Simulation summary

Li3CeP2 (space group P-3m1) was studied in HSE06, where its theoretical minimum direct band gap equals 1.44 eV.

cubic NaSrCoH₆ (space group F-43m) was studied in HSE06, where its theoretical minimum direct band gap equals 4.47 eV and its theoretical band-gap energy (incl. SOC) equals 4.43 eV.

cubic Ra₂ZnPoO₆ (space group Fm-3m) was studied in HSE06, where its theoretical minimum direct band gap equals 0.59 eV, its theoretical band-gap energy (incl. SOC) equals 0.60 eV and its theoretical min. direct gap (incl. SOC) equals 0.60 eV.

monoclinic Sr₂CaPbBr₈ (space group P2/m) was studied in HSE06, where its theoretical minimum direct band gap equals 4.84 eV, its theoretical band-gap energy (incl. SOC) equals 3.84 eV and its theoretical min. direct gap (incl. SOC) equals 3.93 eV.

AgAl4Se7 (space group Pmn21) was studied in HSE06, where its theoretical minimum direct band gap equals 0.36 eV.

Within CAM-B3LYP, monoclinic K₂Sn₂S₅ (space group C2/c) (on the r2SCAN+rVV10 structure) is found to have a theoretical minimum direct band gap of 5.09 eV.

cubic perovskite neodymium aluminate (space group Pm-3m) was studied in HSE06 (remark: 4f levels left out), where its theoretical minimum direct band gap equals 4.80 eV.

Within HSE06, C6H6AsBrO3 (space group P21/c) is found to have a theoretical minimum direct band gap of 4.99 eV and a theoretical band-gap energy (incl. SOC) of 4.96 eV.